Simulation summary

formula	functional	remark	result
In (101) on a fluorite-structured CoSi₂ (111) substrate	r2SCAN+rVV10	-	work of separation 1.83 J/m²; work of adhesion (at most twice the metal's surface energy) 1.03 J/m²; contact angle 0 degrees; spacing 2.34 Å
Fe (110) on a Si-terminated X1 oxyorthosilicate-structured La₂SiO₅ (010) substrate	r2SCAN+rVV10	this method failed a lab check: a work of adhesion's change between two substrates	work of separation 1.12 J/m²; work of adhesion (at most twice the metal's surface energy) 1.12 J/m²; contact angle 127 degrees
cubic Fe (110) on top of orthorhombic ZrGe₂ (001)	r2SCAN+rVV10	-	work of separation 3.10 J/m²; shortest distance across 2.30 Å; contact potential 0.742 eV
monoclinic ScTaO₄ (010) on top of trigonal Rb₂PtC₂ (112̄0)	r2SCAN+rVV10	-	work of separation 0.80 J/m²; shortest distance across 2.70 Å; interface dipole 1.14 eV
hexagonal BaAgP (0001) on top of orthorhombic Y₃TaO₇ (110)	r2SCAN+rVV10	-	work of separation 0.64 J/m²; shortest distance across 2.57 Å; interface dipole -0.51 eV
rutile RuO₂ (100) on top of hexagonal MoTe₂ (0001)	r2SCAN+rVV10	this method failed a lab check: work of separation	work of separation 0.400 J/m²
zircon-type ZrSiO₄ (100) on top of trigonal CaZn₂P₂ (0001)	r2SCAN+rVV10	-	work of separation 0.527 J/m²; shortest distance across 2.06 Å; interface dipole -0.456 eV
cubic Rb₂Se (111) on top of rhombohedral In₆WO₁₂ (0001)	r2SCAN+rVV10	-	work of separation 0.353 J/m²; shortest distance across 2.90 Å; interface dipole -1.66 eV
MAX-phase V₂GaC (0001) on top of rhombohedral AlF₃ (011̄2)	r2SCAN+rVV10	this method failed a lab check: work of separation	work of separation 1.00 J/m²
bcc Cs (110) on top of wurtz-stannite AgCd₂GaS₄ (010)	r2SCAN+rVV10	this method failed a lab check: work of separation	work of separation 0.76 J/m²
CsCl-type PrHg (110) on top of rhombohedral InGaZnO₄ (112̄0)	r2SCAN+rVV10	this method failed a lab check: work of separation	work of separation 2.18 J/m²
C15 ScNi₂ (111) on top of trigonal CaMg₂Bi₂ (0001)	r2SCAN+rVV10	this method failed a lab check: work of separation	work of separation 2.30 J/m²
orthorhombic BeSiN₂ (120) on top of TiO₂ (100) (P4₂/mnm), fit 2	r2SCAN+rVV10	-	work of separation 2.28 J/m²; shortest distance across 1.64 Å; interface dipole 0.265 eV
β-Mo₂N (001) on top of cubic BaO (100)	r2SCAN+rVV10	this method failed a lab check: work of separation	work of separation 1.10 J/m²
Sr(111) on Mo2C(101) (ζ-Fe2N structure)	r2SCAN+rVV10	-	work of separation 2.14 J/m²; work of adhesion (at most twice the metal's surface energy) 0.859 J/m²; contact angle 0 degrees; spacing 2.15 Å
P6/mmm YSi2(10-10) on P-3m1 La2O2Se(01-11)	r2SCAN+rVV10	this method failed a lab check: work of separation	work of separation 0.75 J/m²
cubic HfC (100) on top of cubic HoTe (100)	r2SCAN+rVV10	-	work of separation 1.05 J/m²; shortest distance across 2.39 Å; contact potential 0.766 eV
rhombohedral LaCuO₃ (101̄4) on top of fcc Al (110)	r2SCAN+rVV10	-	work of separation 5.59 J/m²; shortest distance across 1.72 Å; contact potential 1.56 eV
Ibam SiSe2(010) on I-42d AgGaSe2(101)	r2SCAN+rVV10	-	work of separation 0.312 J/m²; shortest distance across 2.79 Å; interface dipole -0.588 eV
Ni(111) on LaAlO3(11−20) (rhombohedral perovskite structure)	r2SCAN+rVV10	this method failed a lab check: a work of adhesion's change between two substrates	work of separation 1.46 J/m²; work of adhesion (at most twice the metal's surface energy) 1.46 J/m²; contact angle 114 degrees
P3121 GaPO4(10-10) on P63/mmc BaNiO3(10-10)	r2SCAN+rVV10	-	work of separation 0.96 J/m²; shortest distance across 1.83 Å; interface dipole 5.11 eV
Fd-3m ZnAl2S4(110) on Cmc21 HfGeTe4(010)	r2SCAN+rVV10	-	work of separation 0.16 J/m²; shortest distance across 3.36 Å; interface dipole -0.05 eV
Nb (110) on a ThH2-structured Pt₂Si (101) substrate	r2SCAN+rVV10	this method failed its lab check	work of separation 3.95 J/m²; work of adhesion (at most twice the metal's surface energy) 3.95 J/m²; contact angle 54 degrees
fcc Au (110) on top of perovskite YScO₃ (001)	r2SCAN+rVV10	this method failed a lab check: work of separation	work of separation 1.17 J/m²